First-principles data

- ScI3 (R-3), Zr on Sc's site, in the growth that favours it most: r²SCAN+rVV10 with HSE06 band edges formation energy (E_F = E_g/2) 0.00 eV
- La₃NSi (No. 127): r²SCAN+rVV10 calculated band gap E_g 0.0 eV
- rhombohedral perovskite lanthanum aluminate, interstitial H complexed with interstitial H (Hᵢ–Hᵢ): HSE06 hybrid DFT binding energy of the complex ((Hᵢ–Hᵢ)•• from Hᵢ• + Hᵢ•, positive if bound) 0.06 eV, binding energy of the complex ((Hᵢ–Hᵢ)× from Hᵢ′ + Hᵢ•, positive if bound) 1.92 eV
- cesium hydrosulfide (No. 87): DFT-LDA calculated band gap E_g 3.2 eV
- FeKMo₂O₈ (No. 164): r²SCAN+U Mo–O nearest-neighbor distance 1.72 Å, Fe–O nearest-neighbor distance 1.99 Å, K–O nearest-neighbor distance 2.83 Å
- La₂O₆PtZn (No. 148): r2SCAN meta-GGA shear modulus 57.8 GPa, modulus of elasticity in tension 156 GPa, Poisson ratio (ν) 0.35, crystallographic density D_x 8.41 g/cm3, hydrostatic bulk modulus 168 GPa, universal anisotropy index A^U 0.24
- TlHgAsS3 (Cmce), (111) surface, ending in S over TlS, from the bulk band edges: r²SCAN+rVV10 VBM depth below vacuum 5.5 eV
- Cl₅CsHgK₂ (No. 71): r²SCAN+rVV10 conduction-band density-of-states effective mass 0.76 mₑ, CB effective density of states at 300 K 1.7e+19 cm^-3, splitting between the lowest and second-lowest conduction bands 2.77 eV, effective mass of holes 1.2 mₑ, density of states effective mass of holes 3.4 mₑ, effective density of states in the valence band at 300 K 1.6e+20 cm^-3
- hcp hafnium (No. 194), T = 300 K: r2SCAN meta-GGA frequency at which the normalised accumulated lattice thermal conductivity reaches 50% 94 cm^-1, frequency at which the normalised accumulated lattice thermal conductivity reaches 90% 121 cm^-1
- Cs3Sc3ZrTe8 (R-3m): r²SCAN+rVV10 energy above hull (E_hull) 2 meV atom⁻¹, cohesive energy 4.14 eV per atom, crystallographic density D_x 4.94 g/cm3, formation energy with SOC -1.396 eV per atom
- AlHfIrNi (No. 216): r2SCAN meta-GGA single-crystal elastic constant C11 258 GPa, single-crystal elastic constant C12 173 GPa, single-crystal elastic constant C44 103 GPa
- V2MoRu (F-43m): r2SCAN meta-GGA crystallographic density D_x 8.89 g/cm3, E_compound − E_competing phases 142 meV atom⁻¹, cohesive energy 5.48 eV per atom, N(E_F) 0.67 per eV per atom
- C₆FeN₆Sn₂ (No. 147): r²SCAN+rVV10 electric field gradient V_zz at Fe -0.78 ×10²¹ V/m², η_Q(Fe) 0.00, electric field gradient V_zz at Sn -24.0 ×10²¹ V/m², η_Q(Sn) 0.00, electric field gradient V_zz at C -6.35 ×10²¹ V/m², η_Q(C) 0.10
- ordered InP₀.₂₅Sb₀.₇₅ (No. 160), keeping the Ga₄PSb₃ lattice: rMS-RPBEl density of states N(E) averaged over approximately E_F ± 0.2 eV 0.032 states/eV per atom
- BaSrTe2 (P4/mmm): r²SCAN+rVV10 B_0 34 GPa
- anti-Ruddlesden-Popper Ca4Sb2O (I4/mmm), neutral Ca vacancy, site 4c at 0 0.5 0, Ca-rich: r²SCAN+rVV10 unrelaxed defect formation energy 4.82 eV, change in net magnetic moment 0.0 Bohr magnetons
- YIn8 (I4/mmm): r2SCAN meta-GGA unscreened Drude ħω_p 5.62 eV, minimum unscreened ħω_p over polarizations 5.23 eV, energy of the lowest plasmon mode 11.43 eV, plasmonic quality factor −ε_1/ε_2 at 633 nm 1.5, solar absorptivity of the opaque material 15 %, visible light transmission (VLT) through a 10 nm film 13 %
- MoRu₂V₈ (No. 12): r2SCAN meta-GGA single-crystal elastic constant C44 99.0 GPa, single-crystal elastic constant C55 118 GPa, single-crystal elastic constant C66 105 GPa, single-crystal elastic constant C15 25.5 GPa, single-crystal elastic constant C25 -30.8 GPa, single-crystal elastic constant C35 5.4 GPa
- CoCuGe₂Hf₂ (No. 156): r²SCAN+rVV10 density of states N(E) averaged over approximately E_F ± 0.2 eV 0.237 states/eV per atom
- Cr₂GdNaO₈ (No. 119): r2SCAN meta-GGA effective density of states in the valence band at 300 K 3.7e+20 cm^-3, valence-band separation E_v1 − E_v2 within the VBM spin channel 0.03 eV, depth of the opposite-spin valence-band top below the VBM 0.01 eV
- Ba2As2O7 (P-1): r2SCAN meta-GGA electron effective mass along a direction 13° from [1−11] 0.46 mₑ, electron effective mass along a direction 3° from [110] 0.54 mₑ, electron effective mass along a direction 27° from [1−1−1] 0.56 mₑ
- Cu3Au-type Ir₃Ti: r2SCAN meta-GGA Raman efficiency dS/dΩ of the most intense line 0 ×10⁻⁹ per cm per sr, total Raman efficiency S_tot 0 ×10⁻⁹ per cm per sr
- Ba₂F₂Se₂Zn (No. 115): r2SCAN meta-GGA Zn NQCC (absolute value) 5.29 MHz, highest NQR transition frequency for Zn 1.59 MHz, electric field gradient V_zz at Se -19.9 ×10²¹ V/m², η_Q(Se) 0.95
- InAs/InP on InAs0.5625P0.4375(110): HSE06 + spin-orbit coupling electron barrier from InAs into InP 0.318 eV, hole barrier from InAs into InP 0.426 eV, calculated band gap of InAs 0.354 eV, calculated band gap of InP 1.098 eV; vs measured: the interface of InP with InAs: conduction band offset = 0.5 eV (InP's edge is the higher)
- Ba₂O₈Zr₃ (No. 12): r2SCAN meta-GGA atomic volume 17 Å³/atom
- BaCuTiS3 (Cmcm): r2SCAN meta-GGA shear modulus 40.8 GPa, modulus of elasticity in tension 102 GPa, Poisson ratio (ν) 0.25, crystallographic density D_x 4.65 g/cm3, hydrostatic bulk modulus 67.9 GPa, universal anisotropy index A^U 0.30
- Ba₂HfS₂Se₂ (No. 139): r²SCAN+rVV10 calculated minimum direct energy gap 0.96 eV, calculated E_g^SOC 0.85 eV
- thortveitite (Sc2Si2O7) (C2/m), (111) surface, ending in O over ScO, from the bulk band edges: r2SCAN meta-GGA VBM depth below vacuum 7.2 eV
- FeO₆TaTi (No. 102): r²SCAN+U asymptotic Curie temperature -23 K
- Fe₇Ge₆Zr₄ (No. 229): r2SCAN meta-GGA electric field gradient V_zz at Zr 11.9 ×10²¹ V/m², η_Q(Zr) 0.02, Zr NQCC (absolute value) 50.8 MHz, highest NQR transition frequency for Zr 15.3 MHz, electric field gradient V_zz at Ge 6.93 ×10²¹ V/m², η_Q(Ge) 0.14
- BiCl₆NaV (No. 163): HSE06 hybrid DFT calculated minimum direct energy gap 3.09 eV, calculated E_g^SOC 2.20 eV
- TlSe-type thallium indium diselenide: LAK B_0 24 GPa